## Nb2Te3 [C2/m]
r²SCAN+rVV10 results
G-modulus: 33 GPa
elastic modulus (E): 83 GPa